First-principles data

| formula | space group | functional | net moment [μB per atom] |
|---|---|---|---|
| triclinic MoTe₃O₁₂ | P1̄ | r2SCAN+rVV10 | 0.00 |
| orthorhombic MgVO₃ | Cmcm | r2SCAN+D3(BJ)-ATM | 0.20 |
| Na2NpF8 | I4/mmm | r2SCAN+U | 0.09 |
| Ti8C3N | P63mc | DFT (r2SCAN) | 0.00 |
| rhombohedral ZnNi₂SeO₆ | R3̄ | r2SCAN+U | 0.00 |
| rhombohedral GaAl₂Si₂As₃ | R3m | r2SCAN+rVV10 | 0.00 |
| Ce2W3O12 | C2/c | r2SCAN+U | 0.12 |
| Li4TiV3O8 | P-1 | DFT (r2SCAN) | 0.18 |